DFT results

| Compound | Symmetry | System | Method | Remark | Result |
|---|---|---|---|---|---|
| cubic TiCr2Mn | F-43m | - | LDA | - | lowest optical-branch frequency at the BZ center (negative for an imaginary mode) 282.0 cm^-1 |
| Mg2Cd2ZnS5 | I-4m2 | - | r2SCAN | - | lowest optical-branch frequency at the BZ center (negative for an imaginary mode) 46.16 cm^-1; directionally averaged lattice thermal conductivity κL at 300 K 7.816 W/m-K; lattice thermal conductivity κ⊥ (normal to c) at 300 K 9.188 W/m-K; isotopically pure lattice thermal conductivity κ_pure at 300 K, averaged over x, y and z 8.073 W/m-K |
| orthorhombic Ta2NbV3Mn6 | Cmmm | (010)-plane biaxial strain: +1% | r2SCAN | - | lowest optical-branch frequency at the BZ center (negative for an imaginary mode) 117.0 cm^-1 |
| tetragonal WAuNi2 | I-4m2 | - | EAM (force field) | - | lowest optical-branch frequency at the BZ center (negative for an imaginary mode) 98.06 cm^-1 |
| rhombohedral Zn2STe | R3m | +3.6% shear deformation between [0001] and [1-100] | PBEsol | - | lowest optical-branch frequency at the BZ center (negative for an imaginary mode) 34.07 cm^-1 |
| hexagonal Zr2NbB6 | P6/mmm | - | PBEsol | - | lowest optical-branch frequency at the BZ center (negative for an imaginary mode) 236.9 cm^-1; basal-plane ρe-ph at 300 K 6.025 μΩ·cm; phonon contribution to the c-axis resistivity at 300 K 6.556 μΩ·cm; dimensionless electron–phonon coupling λel-ph 0.305; mean free path le of conduction electrons at 300 K 17.66 nm |
| orthorhombic V2Mn3Al | Cmmm | ε_[100] = +1.6%, uniaxial | r2SCAN | doubtful | lowest optical-branch frequency at the BZ center (negative for an imaginary mode) 121.2 cm^-1 |
| tetragonal CaLa2Ga3 | P4/mmm | ε_[001] = +2.4%, uniaxial | HSE06 | - | lowest optical-branch frequency at the BZ center (negative for an imaginary mode) 59.71 cm^-1 |